According to DFT (r2SCAN), He at an interstitial site in Ti₉C₄O₂ (P3̄c1) has an E_b of one added He atom of -2.39 eV and a volume change on inserting one He atom of 3.0 Å^3.
According to DFT (r2SCAN), He at an interstitial site in AgCuGa₂O₄ (P6̄m2) (remark: in a cell of 24 atoms) has an E_b of one added He atom of -1.35 eV and a volume change on inserting one He atom of 2.9 Å^3.
At the DFT (r2SCAN) level, He at an interstitial site in HfGe₂ (hafnium digermanide) (Pmmn) shows an E_b of one added He atom of -2.35 eV, a volume change on inserting one He atom of 7.0 Å^3 and a total magnetic moment of the cell with one extra He atom relative to the pristine cell of 0.00 μ_B.